Fr2KSbBr6 (Fm-3m)
functional: r2SCAN+rVV10
energy above the convex hull: 35 meV per atom
calculated density: 4.52 g/cc
formation enthalpy with spin-orbit coupling: -1.485 eV per atom

vertical HfSe₃/HfS₃ heterostructure of monolayers
functional: r2SCAN+rVV10
binding energy per unit area: 16.41 meV Å⁻²
d_interlayer: 3.49 Å
interface dipole: -0.01 eV

BaAu₂GeS₄ (No. 20)
functional: DFT-r2SCAN
rate of change of the band gap with pressure: -129 meV/GPa
theoretical slope of Eg versus the natural logarithm of volume: 4.06 eV
theoretical logarithmic volume derivative of the minimum direct bandgap: 3.62 eV
hydrostatic bulk modulus: 31.5 GPa

KSbF6 (Ia-3), F vacancy
functional: r2SCAN with HSE06 band edges
remark: By its imaginary polar vibration the perfect crystal would distort at 0 K, and these numbers are for the undistorted form
zero-phonon line for hole capture in charge state 0: 4.57 eV
dFC (hole capture, initial charge state 0): 2.42 eV
avg. phonon energy (h⁺ capture at q = 0): 41 meV
classical barrier for nonradiative hole capture in charge state 0: 0.48 eV
vertical emission energy for radiative hole capture by the 0 state: 2.15 eV
full width at half maximum of the emission band at 300 K for hole capture at charge 0: 0.91 eV

Pd₅B₂/O-terminated diamond (001) interface
functional: DFT-r2SCAN
γ_int: -0.74 J/m²

BaPd₃P₂ (No. 12)
functional: DFT-r2SCAN
small-sphere absorption in water over the 400–700 nm range: 26 μm²/μm³
small-sphere absorption in water over the 700–1350 nm range: 7.0 μm²/μm³

PbUO₄ (No. 57), U_Pb
functional: r2SCAN with HSE06 band edges
remark: further charges may be stable
(-/+) thermodynamic transition level above the valence band edge: 1.83 eV
(-/+) thermodynamic transition level below the conduction band edge: 1.30 eV
(2-/-) thermodynamic transition level above the valence band edge: 1.99 eV
(2-/-) thermodynamic transition level below the conduction band edge: 1.15 eV

Fe₂ScO₂(BO₃) (No. 55)
functional: r2SCAN+U shifted to the HSE06 gap
static refractive index n(0): 1.95
ion-clamped dielectric constant: 3.80
n(589 nm): 1.99
double refraction at long wavelengths: 0.049
birefringence (λ = 589 nm): 0.056
Abbe value: 29

SmPtGa (Pnma), (201) surface
functional: DFT-r2SCAN
work function: 3.43 eV

KCuI₂Br₆ (No. 2)
functional: r2SCAN+rVV10
atomic volume: 34.1 Å³/atom

CoIn6 (P4/mmm), +2% uniaxial strain along [100]
functional: DFT-r2SCAN
density of states within about 0.2 eV of the Fermi energy: 0.595 states/eV per atom
E_strain: 2.122 meV per atom
stress along the uniaxial loading direction (positive for tension): 1.288 GPa

FeCo₃ (No. 194)
functional: DFT-r2SCAN
d ln M/d ln V: 0.72
hydrostatic bulk modulus: 174 GPa

Li6NBr3 (Ibca), Li vacancy, site 16f at 0.11 0.11 0.46, in the growth that favours it most
functional: r2SCAN with HSE06 band edges
defect formation enthalpy with the Fermi energy at midgap: 1.75 eV

Ca₄InSb (No. 123), P_Sb, substitution level 1/4
functional: DFT-PBEsol
ΔE_sub: 0.11 eV

Fe₂TiO₅ (No. 15)
functional: r2SCAN+U
C11: 291 GPa
C12: 151 GPa
C13: 152 GPa
C22: 356 GPa
C23: 137 GPa
C33: 330 GPa

brookite TiO₂ (No. 61)
functional: r2SCANh
theoretical E_gap: 3.60 eV
measured: band gap 3.0 eV (brookite)